Simulation summary

crystal  symmetry  case  theory  50% thermal conductivity accumulation frequency at 100 nm grain size [cm^-1]  90% thermal conductivity accumulation frequency at 100 nm grain size [cm^-1]
orthorhombic PtF4  Fdd2, #43  temperature: 300 K  DFT (r2SCAN)  47  164